Calculated properties

| Compound | Symmetry | System | Method | Remark | Result |
|---|---|---|---|---|---|
| Ba₂BiCoO₅ | Pnma, no. 62 | - | r2SCAN+U | - | net magnetic moment 0.00 μB/atom |
| Ca2MnNi4Ge3 | P-4m2 | - | r2SCAN | metallic, and in good metals electrons carry most of the heat | bulk over shear modulus 2.58; longitudinal sound speed 5.10 km/s; transverse sound speed 2.58 km/s; mean sound speed 2.89 km/s; Debye temperature 341 K; minimum lattice thermal conductivity 0.89 W/(m K) |
| B₆C₆LiMgNa₂ | R3, no. 146 | - | r2SCAN with the coupling to phonons | - | Sommerfeld coefficient γ in r2SCAN 12.75 mJ/(mol K²) |
| CoNb₃Se₈ | Pmm2, no. 25 | - | r2SCAN+rVV10 | - | bulk modulus 46 GPa |
| BiCrSe₃ | P2₁/m, no. 11 | - | r2SCAN+SOC | - | magnetic anisotropy constant 0.28 MJ/m³; magnetic anisotropy energy 0.22 meV per magnetic atom; magnetic anisotropy field 2.6 T; magnetic hardness parameter 2.14; bound on the energy product 16 kJ/m³; spin magnetisation 0.28 T |
| GeTcO4 | P21/c | - | r2SCAN | - | largest atomic moment 1.63 μB; magnetisation 0.00 T; lead of parallel spins over the best other order -135 meV per magnetic atom |
| O₅TaV (112̄) | P2₁/c, no. 14 | top layer 2 O, then half a plane of O and 2 V, from the bulk band edges | HSE06 | - | surface electron affinity 6.63 eV |
| GaNa₃P₄Sr₃ | P6₃mc, no. 186 | - | r2SCAN+rVV10 | - | switching barrier upper bound 54.9 meV/atom; polar well depth upper bound 54.9 meV/atom; non-polar reference's energy above the crystal 54.9 meV/atom |